DFT results

SiSe (Cmc2$_{1}$) | G0W0@r2SCAN | electron Fermi-surface complexity factor from one-shot GW 2.1 | G0W0 electron effective mass along the lightest direction 0.19 mₑ | G0W0 electron effective mass along the heaviest direction 3.38 mₑ | assured N$_{v}$*K* for electrons from one-shot GW 2.1 | assured electron density-of-states effective mass (G0W0) 0.67 mₑ